Simulation summary

According to r²SCAN, CaHfGe2O7 in C2 has a mean Bader effective charge Q_B of Ca of 1.64 e, a mean Bader effective charge Q_B of Hf of 2.78 e, a mean Bader effective charge Q_B of Ge of 2.51 e and a mean Bader effective charge Q_B of O of -1.35 e. According to optB86b-vdW, Os2Si3 in Pbcn has a calculated lowest direct bandgap of 0.82 eV. Experiment gives it a band gap of 2.3 eV (direct, approximate).